First-principles data

When Pt2MnIn (space group Pmmn) is calculated with DFT (r2SCAN), the n(Pt 5d) per atom summed over filled states is 9.1, the band center ε_5d − E$_{F}$ of occupied Pt states is -3.54 eV, the n(Mn 3d) per atom summed over filled states is 5.4, the band center ε_3d − E$_{F}$ of occupied Mn states is -3.47 eV, the n(In 5s) per atom summed over filled states is 1.2 and the band center ε_5s − E$_{F}$ of occupied In states is -6.94 eV.